* BaGaSi in P-6m2: rev-vdW-DF2 net spin moment 0.00 μ_B/atom
* ordered W₀.₅Mo₀.₅O₃ in P4/mmm, under 4 GPa pressure: r²SCAN calculated min. direct gap 0.591 eV
* Li₆Ca₅In₄Cl₂₀ in P-3: r2SCAN+rVV10 ρ 2.58 g/cm^3, E_compound − E_competing phases 43 meV atom⁻¹, cohesive energy of the solid 3.77 eV atom⁻¹
* AuCu3-type YPd₃: isotropic Eliashberg theory in PBEsol isotropic Eliashberg T_c 0.0 K